DFT results

| compound | symmetry | case | theory | remark | result |
|---|---|---|---|---|---|
| Sc2SO6 | P212121 | - | r²SCAN | - | E_f -2.54 eV/atom |
| TiAl(101) (P4/mmm) contact on CaZnF4(112) (I41/a) | - | - | r2SCAN+rVV10 with HSE06 band edges | this method failed a lab check: a barrier's change between two metals on one substrate | Schottky barrier height for electrons 1.51 eV; Schottky barrier height for holes 6.31 eV |
| C5H8N6OS2 | P-1 | - | r2SCAN+rVV10 | - | closest H–N contact distance 1.01 angstrom; closest C–H contact distance 1.09 angstrom; closest C–O contact distance 1.24 angstrom; closest C–N contact distance 1.32 angstrom; closest N–S contact distance 1.62 angstrom; closest C–S contact distance 1.70 angstrom |
| La2AuZnSi2 | P-6m2 | - | r²SCAN | - | net magnetization 0.025 T; electron spin polarisation at εF -17 % |
| Ta3ZnC2 | P63/mmc | - | r²SCAN | - | real part of the dielectric function at 633 nm 5.5; imaginary permittivity ε″ at 633 nm 30 |
| lutetium sulfide (Lu2S3) | R-3c | at 300 K | r²SCAN | - | upper cut-off frequency enclosing 50% of the integrated spectral thermal conductivity κ(ω) for 100 nm grains 56 cm⁻¹; upper cut-off frequency enclosing 90% of the integrated spectral thermal conductivity κ(ω) for 100 nm grains 125 cm⁻¹ |
| Ca6AuIn3 | P21/m | - | r²SCAN | - | average QTAIM atomic volume of Ca 16.9 Å^3; average QTAIM atomic volume of Au 47.0 Å^3; average QTAIM atomic volume of In 47.8 Å^3 |
| RbSrMgI5 | C2/c | - | r2SCAN+rVV10 | - | Vzz(Rb) 3.58 ×10²¹ V/m²; Rb-site field-gradient asymmetry parameter 0.24; magnitude of the Rb quadrupole coupling constant 11.6 MHz; highest ν_NQR(Rb) 5.83 MHz; Vzz(Sr) -4.73 ×10²¹ V/m²; Sr-site field-gradient asymmetry parameter 0.17 |
| Mg2BN2Br | C2/c | at 8 GPa | r²SCAN | - | lowest zone-center optical phonon frequency (negative if imaginary) 71.09 cm⁻¹; ε∞ (isotropic average) 3.684; static refractive index n(0) averaged over directions 1.919 |
| MoSi2-type Au2Al | - | +1% biaxial strain in the (001) plane, other dimensions held | r²SCAN | - | lowest zone-center optical phonon frequency (negative if imaginary) 81.92 cm⁻¹ |
| InSb3S2Te4 | Pm | +1% biaxial strain in the (001) plane | SevenNet-0+D3(BJ) (machine-learned potential) | - | E_strained − E_unstrained 0.805 meV/atom; avg. in-plane stress (+ = tension) 0.451 GPa |
| Li2ThBr6 | P-31m | - | BEEF-vdW | - | lowest zone-center optical phonon frequency (negative if imaginary) -335.8 cm⁻¹ |
| RbLiHfS3 | Cmcm | Li on Rb's site | HSE06 | - | (+2/0) charge transition level above the VBM 0.07 eV; (+2/0) charge transition level below the CBM 2.44 eV |
| MoMnIr2 | P4/mmm | - | r²SCAN | - | E_f -0.28 eV/atom |
| P63/mmc Ti3Al(0001) on P-4m2 InGaAs2(100) [zincblende (110)] | - | - | r2SCAN+rVV10 | this method failed a lab check: work of separation | work of separation per unit area 2.41 J/m^2 |
| CuInTiS4 | Imma | - | r2SCAN with spin–orbit coupling | The undoped crystal's own electrons and holes change the coefficient by 10 μV/K or more up to 10¹⁹ per cm³ at 300 K, up to 10²⁰ at 600 K and up to 10²¹ at 900 K, and the second set's often at heavier doping and lower temperature too. Those values hang on the gap, and on giving electrons and holes the same relaxation time. r2SCAN can close a real gap. HSE06 gives these bands a gap of 0.58 eV | thermoelectric power of the undoped crystal at room temperature 27 μV K⁻¹; thermoelectric power of the undoped crystal at 600 K 14 μV K⁻¹; thermoelectric power of the undoped crystal at 900 K 14 μV K⁻¹ |
| spherocobaltite (cobalt carbonate) | - | - | MS2 | - | spin moment per Co atom 2.56 μB |
| Ca5Pt4 | C2/m | - | GGA-PBEsol | - | atomic volume 23.3 Å³ per atom |
| C6H4Cl2N2NiO | P2/c | - | HSE06 | - | theoretical electronic band gap of a single layer 2.03 eV |
| K2CoP4O12 | Cc | - | r2SCAN+U | - | elastic constant C11 106 GPa; elastic constant C12 25.6 GPa; elastic constant C13 27.6 GPa; elastic constant C22 63.8 GPa; elastic constant C23 16.3 GPa; elastic constant C33 65.5 GPa |
| Ni6Ge2Sb | P-62m | - | r²SCAN | - | Vzz(Ge) 13.3 ×10²¹ V/m²; Ge-site field-gradient asymmetry parameter 0.00; magnitude of the Ge quadrupole coupling constant 63.2 MHz; highest ν_NQR(Ge) 10.5 MHz; Vzz(Sb) 17.1 ×10²¹ V/m²; Sb-site field-gradient asymmetry parameter 0.00 |
| La6RhSb2 | P-62m | - | r2SCAN+rVV10 | - | crystal density 7.04 g/cm³ |
| SrMgNi4 | F-43m | - | r²SCAN | - | Bader partial charge averaged over Sr sites 1.14 e; Bader partial charge averaged over Mg sites 1.52 e; Bader partial charge averaged over Ni sites -0.66 e |
| La3Mg4Al2 | C2/m | - | r²SCAN | - | density of states at the Fermi energy 0.71 per eV per atom |